Simulation summary

Ta8In [I4/mmm] by HISS -> calculated band gap 0.0 eV
K₂HfCl₂I₄ [C2/m, no. 12], under uniaxial strain of +2.4% in the [001] direction by RS-DDH -> calculated band gap 4.1 eV